Simulation summary

DFT-LDA predicts that tetragonal BaSr3Bi2S (#107) has a unit cell volume (Z = 2) of 512.2 Å³. SevenNet-l3i5 (machine-learned potential) gives hexagonal CaCdGeP2 (#186) a conventional cell volume (Z = 2) of 238.6 Å³ and a volume per atom of 23.86 Å³. hybrid DFT (HSE06) gives BiAlWO6 (P312) a volume of the unit cell of 110.1 Å³ and a number of atoms in the cell of 9. DFT (r2SCAN) predicts that La2CuGe2 (C2/m) has a conventional cell volume (Z = 4) of 478.0 Å³. DFT (r2SCAN) gives Ta3Re3Si2B (P-62m) a unit cell volume of 125.2 Å³ and a number of formula units Z of 1. SevenNet-0+D3(BJ) (machine-learned potential) predicts that Li8GeO6 (R-3) has a cell volume V (hexagonal axes) of 357.2 Å³, a number of atoms in the cell of 45 and a volume per atom of 7.938 Å³. MACE-MPA-0 (machine-learned potential) gives rhombohedral Li7BiO6 (#146) a conventional cell volume (hexagonal axes, Z = 3) of 433.1 Å³. PET-OMat-S (machine-learned potential) gives tetragonal Os4Pd5 (#139) a cell volume V (Z = 2) of 267.8 Å³. DFT (r2SCAN) gives GaAlN2 (P3m1) a volume of the conventional unit cell of 43.66 Å³, a number of formula units Z of 1 and a volume per atom of 10.92 Å³. DFT (PBEsol) predicts that trigonal InGaPSb (#156) has a unit cell volume of 107.6 Å³, a number of formula units Z of 1 and a volume per atom of 26.90 Å³. DFT (r2SCAN) gives tetragonal TiRh2Pd (#123) a cell volume V of 56.68 Å³ and a number of formula units Z of 1. r2SCAN+D3(BJ) gives 1T-NbSe2 a conventional cell volume of 65.65 Å³, a number of formula units Z of 1 and a volume per atom of 21.88 Å³.